Simulation summary

Ba6N2AsP [Fm-3m]
functional: PBEsol
unit-cell volume: 1210 Å³
number of formula units Z: 4
volume per atom: 30.25 Å³

TlBiF4 [R-3m, rhombohedral]
functional: r²SCAN
remark: doubtful: two programs disagree under PBEsol
unit-cell volume (hexagonal axes): 330.0 Å³
number of atoms in the cell: 18
volume per atom: 18.34 Å³

WRhNi2 [I4/mmm, tetragonal]
functional: PET-OMat-S (machine-learned potential)
unit-cell volume: 102.5 Å³
number of atoms in the cell: 8

A15 vanadium-gallium [Pm-3n, cubic]
functional: HISS
unit-cell volume (8 atoms): 105.0 Å³
volume per atom: 13.12 Å³

ReMoB4 [Cm]
functional: PBEsol
unit-cell volume (Z = 2): 106.7 Å³

Ba2Al6BiSb [Amm2]
functional: HISS
unit-cell volume: 522.7 Å³
number of formula units Z: 2

palladium silicide [R-3m, rhombohedral]
functional: PBEsol
unit-cell volume (hexagonal axes, Z = 6): 261.7 Å³
volume per atom: 14.54 Å³

Ba3Sr5Ti8O24 [P4/mmm]
functional: PBEsol
unit-cell volume: 483.6 Å³
number of atoms in the cell: 40

CdY3Al2 [P4/mmm, tetragonal]
functional: HISS
unit-cell volume: 145.3 Å³
number of atoms in the cell: 6
volume per atom: 24.21 Å³

Ag5Tl3 [C2/m, monoclinic]
functional: r²SCAN
remark: doubtful: the cells may differ in a second way, such as a distortion that only some of them made, so their differences needn't come from the stated change
unit-cell volume: 338.6 Å³
number of formula units Z: 2

Tl2CuSbS4 [I-4, tetragonal]
functional: r2SCAN+rVV10
unit-cell volume (Z = 2): 406.9 Å³

orthorhombic PdS2 [Pbca]
functional: r2SCAN+rVV10
unit-cell volume: 229.0 Å³
number of formula units Z: 4